{"compound": "Fe3Zn", "space_group": "P2/m", "method": "r²SCAN", "mean atomic volume [A^3/atom]": 12.1}